[WC] cadmium chromium tin oxide (CdCr₂SnO₆) (space group No. 146) (remark: other calculations of this phase find no net moment): total magnetic moment = 6.0 μB per formula unit
[r2SCAN meta-GGA] hafnium molybdenum tin phosphide (Hf₃₆MoSn₁₈P₁₇) (space group No. 164): total magnetic moment = 0.00 μB per formula unit